DFT results

DFT-LDA predicts that orthorhombic RbKS (space group Pnma, No. 62) has a conventional cell volume (Z = 4) of 356.2 Å³.
PET-OMAD-S+D3(BJ) (machine-learned potential) gives tetragonal BaMgSnSe4 (space group P4/nbm, No. 125) a unit-cell volume (Z = 2) of 399.0 Å³ and a volume per atom of 28.50 Å³.
r2SCAN meta-GGA gives Y2WMoSi2C (space group Cm) a volume of the conventional unit cell of 246.0 Å³ and a number of formula units Z of 2.
r2SCAN meta-GGA predicts that cubic LaAg2Sn (space group Fm-3m, No. 225) has a conventional cell volume (Z = 4) of 373.9 Å³.
HISS predicts that rhombohedral double perovskite Ba2BiSbO6 has a conventional cell volume (hexagonal axes, 30 atoms) of 461.7 Å³.
MACE-MPA-0 (machine-learned potential) predicts that orthorhombic ordered Hf0.25Ti0.75Si (space group Pmma, No. 51) (remark: doubtful: it relaxed to a cell whose proportions differ from the given one's by over 8%) has a cell volume (16 atoms) of 246.6 Å³.
r2SCAN meta-GGA predicts that Ca3MgCdO5 (space group Cm) has a cell volume of 255.2 Å³ and a number of atoms in the cell of 20.
r2SCAN meta-GGA predicts that tetragonal Ca2MgPt4Si3 (space group P-4m2, No. 115) has a unit cell volume (10 atoms) of 179.5 Å³.
rev-vdW-DF2 gives monoclinic HfVPt2S8 (space group P2/m, No. 10) a unit-cell volume (12 atoms) of 231.7 Å³.
r2SCAN meta-GGA gives trigonal ordered Ba0.5Ca0.5Ir2 (space group P-3m1, No. 164) a volume of the conventional unit cell (12 atoms) of 228.0 Å³.
r2SCAN meta-GGA predicts that monoclinic Mg3Se2S (space group Cc, No. 9) has a unit cell volume of 600.7 Å³ and a number of formula units Z of 4.
GGA-PBEsol predicts that rhombohedral In2Ga5As7 (space group R3m, No. 160) has a volume of the conventional unit cell (hexagonal axes) of 1017 Å³ and a number of atoms in the cell of 42.
PET-MAD-S 1.6+D3(BJ) (machine-learned potential) gives triclinic Cd4Zn2Te5S (space group P1, No. 1) a conventional cell volume of 364.5 Å³ and a number of formula units Z of 1.
r²SCAN+SOC gives hexagonal Pd2Ge (space group P-62m) a volume of the unit cell (Z = 3) of 135.3 Å³.
r2SCAN meta-GGA gives tetragonal Mg2Co3Ni3C2 (space group P-4m2, No. 115) a unit cell volume (Z = 1) of 106.1 Å³.
PBE+D3 predicts that trigonal ordered Cd0.5Hg0.5BeS2 (space group P3m1, No. 156) has a conventional cell volume of 155.2 Å³ and a number of atoms in the cell of 8.